Calculated properties

crystal, space group, theory, zz component of the Sc electric-field-gradient tensor in its principal axis system [×10²¹ V/m²], asymmetry parameter η of the Sc EFG tensor, Sc NQCC (absolute value) [MHz], highest Sc NQR frequency [MHz]
Ta6ScC3S6, C2/m, r2SCAN meta-GGA, -2.54, 0.04, 13.5, 2.89